DFT results

tetragonal Y5Cu3 (space group P4/mmm) was studied in r²SCAN, where its unit cell volume equals 193.4 Å³ and its number of formula units Z equals 1.
Within PBEsol+D3, B1 RbF is found to have a unit cell volume (8 atoms) of 172.2 Å³.
Within rVV10, trigonal VTi3S4Te4 (space group P3m1) is found to have a conventional cell volume of 284.7 Å³, a number of atoms in the cell of 12 and a volume per atom of 23.72 Å³.
Within r²SCAN, BaZn5 (space group Cmcm) is found to have a unit cell volume (Z = 4) of 471.4 Å³.
hexagonal YAlSn (space group P-6m2) was studied in r²SCAN, where its unit cell volume equals 71.34 Å³, its number of formula units Z equals 1 and its volume per atom equals 23.78 Å³.
Within GGA-PBEsol, Ta4Mo (space group R-3m) is found to have a unit cell volume (hexagonal axes) of 256.8 Å³ and a number of formula units Z of 3.
trigonal CsNb12C8Se8 (space group P-3m1) was studied in r²SCAN, where its cell volume V equals 545.2 Å³ and its number of atoms in the cell equals 29.
Within r²SCAN+rVV10, Sr3AlO4F (space group I4/mcm) is found to have a volume of the unit cell of 502.9 Å³, a number of formula units Z of 4 and a volume per atom of 13.97 Å³.